{"compound": "Pb2NiF6", "space_group": "P-3", "method": "LDA", "magnetic moment [μB per formula unit]": 2.00}
{"compound": "YVO4", "space_group": "I4_1/amd", "method": "r²SCAN+rVV10", "magnetic moment [μB per formula unit]": 0.00}